DFT (r2SCAN) predicts that intermetallic ScPdCu (Cmcm) has a reflectance (450 nm) of 44 %, a reflectance (550 nm) of 43 %, a reflectance (633 nm) of 55 % and a reflectance (650 nm) of 57 %.